[PBEsol] CaCdSi₂N₄ [I4̄]: bulk elastic modulus = 160 GPa
[r²SCAN] HfTaB₄ [P6/mmm]: bulk elastic modulus = 286 GPa
[r2SCAN+U] LiNiSnO₄ [Imma]: bulk elastic modulus = 115 GPa
[LDA] ScInPbCl6 [P312] (remark: doubtful: it relaxed to a cell whose proportions differ from the given one's by over 8%): bulk elastic modulus = 24 GPa
[r²SCAN] Nb₂P₅ [Pnma]: bulk elastic modulus = 147 GPa
[PBEsol] YGa₃N₄ [Pmm2]: bulk elastic modulus = 157 GPa
[r²SCAN] Mg2ZrIn4Sn [I4/mmm]: bulk elastic modulus = 63 GPa
[r2SCAN+rVV10] La₃In₅S₁₂ [Ia3̄d]: bulk elastic modulus = 71 GPa
[r²SCAN] MgHgPbSiP₄ [I4̄]: bulk elastic modulus = 66 GPa
[r2SCAN+rVV10] La₅SbSe₄ [Immm]: bulk elastic modulus = 71 GPa
[r²SCAN] Co₃Ag₄Cu₅ [P3m1]: bulk elastic modulus = 141 GPa
[PBEsol] LaNb₂Ru₃ [P4/mmm]: bulk elastic modulus = 168 GPa
[r²SCAN] CoRh₂ [Pnma]: bulk elastic modulus = 236 GPa
[r²SCAN] Na2MgHf2S6 [C2/m]: bulk elastic modulus = 45 GPa
[HSE06] Z-phase TaCrN [P4/nmm]: bulk elastic modulus = 334 GPa
[r²SCAN] Ti6O2N [P-31m]: bulk elastic modulus = 204 GPa